Computed values

crystal & symmetry & theory & 2p orbital population per N atom (occupied states) & centroid of the occupied N 2p PDOS (E$_{VBM}$ = 0) [eV] & 3p orbital population per S atom (occupied states) & centroid of the occupied S 3p PDOS (E$_{VBM}$ = 0) [eV] & 5p orbital population per I atom (occupied states) & centroid of the occupied I 5p PDOS (E$_{VBM}$ = 0) [eV] \\
\hline
C$_{5}$H$_{11}$IN$_{2}$OS & P$\bar{1}$ & r2SCAN+rVV10 & 3.5 & -6.16 & 3.7 & -3.88 & 5.6 & -0.55 \\